First-principles data

compound & space group & theory & result \\
\hline
cubic Pd-Ag compound PdAg & Pm-3m & DFT (PBEsol) & cell volume (2 atoms) 31.23 Å³ \\
tetragonal calcium yttrium tin oxide (Ca2Y2Sn2O) & I4/mmm & r²SCAN+rVV10 & cell volume (Z = 2) 343.0 Å³ \\
tetragonal Ir-Ti-Al compound IrTi4Al5 & P4/mmm & HSEsol & cell volume (10 atoms) 153.2 Å³ \\
triclinic potassium manganese palladium bromide (KMn2PdBr8) & P-1 & r²SCAN+U+rVV10 & cell volume (12 atoms) 347.9 Å³; volume per atom 28.99 Å³ \\
orthorhombic lithium indium iodide (LiInI2) & Pnma & r²SCAN+rVV10 & cell volume 566.2 Å³; number of formula units Z 4 \\
CsCl-type ZrZn & - & r²SCAN+rVV10 & cell volume (2 atoms) 36.32 Å³ \\
tetragonal titanium zirconium oxide (TiZr3O8) & P-4m2 & DFT (PBEsol) & cell volume 129.1 Å³; number of formula units Z 1 \\
trigonal Ge2 O1 & P-3m1 & MS2 & cell volume 41.94 Å³; number of formula units Z 1 \\
orthorhombic C1 N3 Ti4 & Cmmm & SevenNet-l3i5 (machine-learned potential) & cell volume 156.1 Å³; number of atoms in the cell 16 \\
orthorhombic tin(IV) oxide & Pbca & DFT (PBEsol) & cell volume 264.5 Å³; number of atoms in the cell 24; volume per atom 11.02 Å³ \\
trigonal Ba-Sr-Zn-In compound BaSrZn6In & P3m1 & DFT (PBEsol) & cell volume (9 atoms) 191.5 Å³ \\
rhombohedral B1 In1 P2 & R3 & DFT-LDA & cell volume (hexagonal axes) 696.8 Å³; number of formula units Z 9; volume per atom 19.35 Å³ \\
MnSe & P4/nmm & rev-vdW-DF2 & cell volume (4 atoms) 73.75 Å³ \\
triclinic trilithium niobate & P-1 & r²SCAN+rVV10 & cell volume (Z = 2) 169.8 Å³ \\
CsRbTe3 & Cmc21 & hybrid DFT (HSE06) & cell volume (20 atoms) 900.1 Å³ \\
monoclinic nickel phosphide (NiP8) & C2/m & r²SCAN+rVV10 & cell volume (36 atoms) 637.2 Å³; volume per atom 17.70 Å³ \\
monoclinic lead tin sulfide (PbSnS2) & P21/m & r²SCAN+rVV10 & cell volume 199.8 Å³; number of atoms in the cell 8 \\
orthorhombic molybdenum rhenium sulfide (Mo3ReS8) & Pmm2 & PBE+D3(BJ) & cell volume 205.7 Å³; number of atoms in the cell 12; volume per atom 17.15 Å³ \\
monoclinic Mg6 Se1 Te5 & C2/m & HSE12 & cell volume 601.6 Å³; number of formula units Z 2; volume per atom 25.07 Å³ \\
trigonal Cd1 S1 Se1 Zn1 & P3m1 & Stillinger-Weber (force field) & cell volume (12 atoms) 284.0 Å³; volume per atom 23.67 Å³ \\
orthorhombic Ba2 Ca1 O1 P2 Sr1 & Immm & hybrid DFT (HSE06) & cell volume 378.8 Å³; number of atoms in the cell 14; volume per atom 27.06 Å³ \\
tetragonal zinc cobalt nitride (Zn3Co4N5) & I-4m2 & DFT (r2SCAN) & cell volume 267.8 Å³; number of formula units Z 2 \\
monoclinic iron copper platinum boride (Fe2CuPtB4) & Pm & MACE-MPA-0 (machine-learned potential) & cell volume 71.19 Å³; number of atoms in the cell 8 \\
Sc4TiCo5 & P4/mmm & DFT (r2SCAN) & cell volume (10 atoms) 150.0 Å³ \\